Compound & Symmetry & Theory & Result \\
\hline
SnGeBi2Te5 & #160 & r²SCAN+rVV10 & volume of the conventional unit cell (hexagonal axes, Z = 3) 889.9 Å³ \\
NbMg2N3 & #161 & r2SCAN meta-GGA & volume of the conventional unit cell (hexagonal axes) 386.3 Å³; number of atoms in the cell 36; volume per atom 10.73 Å³ \\
CuNiCoZr & #47 & SevenNet-0 (machine-learned potential) & volume of the conventional unit cell (4 atoms) 54.75 Å³ \\
Zn2Na3SbO6 & #12 & r2SCAN meta-GGA & volume of the conventional unit cell 265.9 Å³; number of formula units Z 2 \\